First-principles data

When CaZrHf$_2$O$_7$ [No. 5] ((001) plane strained biaxially by -1%) is calculated with r²SCAN, the minimum optical phonon frequency ω$_{min}$ at the Γ point (imaginary modes negative) is 37.88 1/cm.